{"formula": "CaPbAlNbO6", "sg": "#146", "xc": "r²SCAN", "cell volume V (hexagonal axes, Z = 3) [Å³]": 348.9}
{"formula": "Pb4BiO4(PO4)", "sg": "P-1", "xc": "HSE06+D3", "cell volume V [Å³]": 455.3, "number of formula units Z": 2}
{"formula": "C12H16Cu3N16O2", "sg": "#12", "xc": "r2SCAN+rVV10", "cell volume V [Å³]": 925.1, "number of atoms in the cell": 98}
{"formula": "LiRuO3", "sg": "#166", "xc": "MACE-MPA-0 (machine-learned potential)", "cell volume V (hexagonal axes, Z = 6) [Å³]": 399.3}
{"formula": "ordered AlP0.2As0.8", "sg": "#160", "xc": "GGA-PBE", "cell volume V (hexagonal axes) [Å³]": 689.4, "number of atoms in the cell": 30, "volume per atom [Å³]": 22.98}
{"formula": "Mo3N2", "sg": "#166", "xc": "r²SCAN", "cell volume V (hexagonal axes, Z = 3) [Å³]": 168.1}
{"formula": "MnCo2Ni2Pt3", "sg": "#8", "xc": "r²SCAN", "cell volume V (16 atoms) [Å³]": 209.3}
{"formula": "omeiite (OsAs2)", "sg": "#58", "xc": "GGA-PBE", "cell volume V (Z = 2) [Å³]": 104.2, "volume per atom [Å³]": 17.37}